r2SCAN gives V₄AlSiC₂ (P-6m2, No. 187) a ΔE_hull of 28 meV atom⁻¹, an atomisation energy per atom of 5.86 eV/atom, a density of states at the Fermi level of 0.45 per eV per atom, a bare electronic specific heat coefficient γ of 8.48 mJ/(mol K²) and a density of 5.10 g/cm^3.
r2SCAN gives Ta₄N₅ (I4/m, No. 87) a vibrational entropy S_vib at T = 50 K of 15.3 J/(mol K), a vibrational entropy S_vib at T = 100 K of 54.0 J/(mol K), a vibrational entropy S_vib at T = 200 K of 125.1 J/(mol K), a vibrational entropy S_vib at T = 298 K of 184.5 J/(mol K), a vibrational entropy S_vib at T = 600 K of 316.8 J/(mol K) and a vibrational entropy S_vib at T = 1000 K of 425.7 J/(mol K).
PBEsol+DMFT predicts that Co₂Ni₃Ag (P4/mmm, No. 123) (+1.5% biaxial strain in the (001) plane) has a coefficient of the T-linear term in the electronic heat capacity of 171.30 mJ/(mol K²).
r2SCAN+rVV10 gives Ca6AuN (C2/m) a ΔE_hull of 79 meV atom⁻¹, an atomisation energy per atom of 3.24 eV/atom, a density of states at the Fermi level of 0.63 per eV per atom, a bare electronic specific heat coefficient γ of 11.84 mJ/(mol K²), a density of 3.04 g/cm^3 and a heat of formation with spin-orbit effects included of -0.510 eV/atom.